First-principles data

Within r2SCAN+rVV10, TaIrS$_4$ [Pmn2$_1$] is found to have a hole effective mass along b of 1.2 m_0, an effective hole mass parallel to a of 1.4 m_0 and a hole eff. mass (c direction) of 4.6 m_0.
Na2TmSbS4 [P2/m] was studied in r²SCAN, where its hole band mass in a direction inclined at 3° to [100] equals 0.29 m_0, its hole effective mass along b equals 1.4 m_0 and its hole effective mass at 3 degrees from the direction perpendicular to the ab plane equals 2.0 m_0.
Within r2SCAN+rVV10, C$_{20}$H$_{24}$F$_6$N$_6$O$_2$Si [P-1] is found to have a hole effective mass m$_h$* at 15° from the b* axis of 2.2 m_0 and a hole mass m$_h$ at 13 degrees from [1−11] of 8.3 m_0.
BaIrTeO$_6$ [P312] was studied in r²SCAN, where its m$_h$* (ab plane) equals 5.1 m_0 and its hole eff. mass (c direction) equals 10 m_0.
Within r²SCAN, NdPS [Pnma] is found to have an effective hole mass parallel to a of 1.7 m_0, a hole eff. mass (c direction) of 2.9 m_0 and a hole effective mass along b of 3.1 m_0.
Within r2SCAN+rVV10, Tl$_3$Bi$_2$NpSe$_6$ [C2/m] is found to have a hole effective mass at 6 degrees from the direction perpendicular to the ab plane of 2.9 m_0, a hole effective mass along b of 5.7 m_0 and a hole band mass in a direction inclined at 6° to [100] of 9.0 m_0.
Zn$_2$MnO$_4$ [P4$_3$22] was studied in r2SCAN+U, where its m$_h$* (ab plane) equals 1.6 m_0 and its hole eff. mass (c direction) equals 37 m_0.
AlH$_2$P$_3$O$_{10}$·2H$_2$O [P2/c] was studied in r2SCAN+rVV10, where its hole effective mass at 3° from the c axis equals 2.2 m_0, its hole effective mass along b equals 4.9 m_0 and its hole effective mass at 3° from the normal to the bc plane equals 25 m_0.
Within r²SCAN, Nd$_3$Tb(PO$_4$)$_4$ [Cm] is found to have a hole effective mass along b of 2.8 m_0, a m*$_h$ (∥ [10−1]) of 3.2 m_0 and a m*$_h$ (∥ [101]) of 8.9 m_0.
K$_2$SrCeF$_8$ [I-4m2] was studied in r²SCAN, where its m$_h$* (ab plane) equals 10 m_0 and its hole eff. mass (c direction) equals 4.7 m_0.
Ba2ReH7 [Fmm2] was studied in r²SCAN, where its hole effective mass along b equals 3.3 m_0, its hole eff. mass (c direction) equals 3.7 m_0 and its effective hole mass parallel to a equals 3.8 m_0.
Within r²SCAN, ErTm5N6 [C2/m] is found to have a hole effective mass along b of 0.48 m_0 and an effective mass of holes in the plane normal to that direction of 0.47 m_0.
Within r²SCAN, ErMo$_2$SbO$_9$ [C2/c] is found to have a hole band mass in a direction inclined at 11° to [100] of 6.7 m_0 and a hole effective mass at 11 degrees from the direction perpendicular to the ab plane of 18 m_0.
Mg(H$_2$PO$_2$)$_2$·6H$_2$O [P4$_2$/nmc] was studied in r2SCAN+rVV10, where its m$_h$* (ab plane) equals 6.7 m_0 and its hole eff. mass (c direction) equals 5.3 m_0.
Within r2SCAN+U, AlNbVO$_6$ [P4$_2$nm] is found to have a m$_h$* (ab plane) of 6.8 m_0 and a hole eff. mass (c direction) of 5.5 m_0.
Cs$_3$Sr$_2$Br$_5$Cl$_2$ [I4/mmm] was studied in r2SCAN+rVV10, where its m$_h$* (ab plane) equals 4.1 m_0.